Simulation summary

- hexagonal Cs1 Ge1 Ni1 O4 (space group No. 173): r2SCAN magnetic moment 0.00 μB/formula unit
- tetragonal Al1 Ge1 Na1 (space group No. 129): r²SCAN+rVV10 total magnetic moment 0.00 μB/formula unit